Computed values

Compound, Space group, System, Method, Remark, Result
Ni5Ir, C2/m, "ε_[001] = +0.8%, uniaxial", r²SCAN, -, density of states N(E) averaged over approximately EF ± 0.2 eV 1.149 states/eV per atom; spin polarisation in the vicinity of the Fermi level -66.25 %; maximum site-projected spin moment 0.860 μB
Ga2PdRhLa, P4/nmm, -, r²SCAN+SOC, -, density of states N(E) averaged over approximately EF ± 0.2 eV 0.503 states/eV per atom
AlFeOsTi, F-43m, "(001) plane strained biaxially by +3.6%, remaining dimensions unchanged", WC, -, density of states N(E) averaged over approximately EF ± 0.2 eV 0.772 states/eV per atom; Fermi velocity averaged over the Fermi surface 2.430 10⁵ m/s; spin polarisation in the vicinity of the Fermi level -79.60 %; maximum site-projected spin moment 1.130 μB
In4Rh2IrBa, R-3m, +3% (11-20) biaxial strain, PBEsol, -, density of states N(E) averaged over approximately EF ± 0.2 eV 0.549 states/eV per atom; strain energy per atom 15.45 meV per atom; mean biaxial stress (tension positive) 3.459 GPa
In3Ti4, P6_3/m, "(10-11)-oriented surface, slab thickness = 7.8 Å", r²SCAN+D3(BJ)-ATM, -, density of states N(E) averaged over approximately EF ± 0.2 eV 1.110 states/eV per atom
Sn2VSSe5, P3m1, in the unit cell of TaSn2SSe5, LDA, -, density of states N(E) averaged over approximately EF ± 0.2 eV 0.379 states/eV per atom; spin polarisation in the vicinity of the Fermi level 69.39 %; maximum site-projected spin moment 1.320 μB
CrCu2Pd, P4/mmm, on the lattice of CrPt2Pd, LDA+SOC, -, density of states N(E) averaged over approximately EF ± 0.2 eV 0.685 states/eV per atom; maximum site-projected spin moment 3.372 μB; magnitude of the largest atomic orbital magnetic moment 0.009 μB
NiFe3, P4/mmm, -, PBEsol, doubtful: two programs disagree under PBEsol, density of states N(E) averaged over approximately EF ± 0.2 eV 1.133 states/eV per atom
GaNiPt2, P4/mmm, -, SCAN, -, density of states N(E) averaged over approximately EF ± 0.2 eV 0.396 states/eV per atom; Fermi velocity averaged over the Fermi surface 3.732 10⁵ m/s; spin polarisation in the vicinity of the Fermi level -44.87 %; maximum site-projected spin moment 0.726 μB
YGeS, P4/nmm, "(100)-oriented surface, slab thickness = 11.2 Å", LDA, -, density of states N(E) averaged over approximately EF ± 0.2 eV 0.446 states/eV per atom
FeTa6P2, P-62m, under +1.12% shear between [1-100] and [11-20], HSE06, -, density of states N(E) averaged over approximately EF ± 0.2 eV 0.555 states/eV per atom; strain energy per atom 0.649 meV per atom; σ_shear 1.191 GPa
Hf2S, P63/mmc, -1.2% uniaxial strain along [11-20], SCAN, doubtful, density of states N(E) averaged over approximately EF ± 0.2 eV 0.451 states/eV per atom
Zn2CuZr3, P4/mmm, in the unit cell of Ti3CuZn2, r²SCAN+rVV10, -, density of states N(E) averaged over approximately EF ± 0.2 eV 0.711 states/eV per atom
AgRhTi4, P4/mmm, "(110)-oriented surface, slab thickness = 6.4 Å", optB88-vdW, -, density of states N(E) averaged over approximately EF ± 0.2 eV 1.623 states/eV per atom
InSe, I4/mmm, -, optB88-vdW, -, density of states N(E) averaged over approximately EF ± 0.2 eV 0.295 states/eV per atom; Fermi velocity averaged over the Fermi surface 3.694 10⁵ m/s
Ga3AgBa, I4mm, "(100)-oriented surface, slab thickness = 4.5 Å", LDA, doubtful, density of states N(E) averaged over approximately EF ± 0.2 eV 0.665 states/eV per atom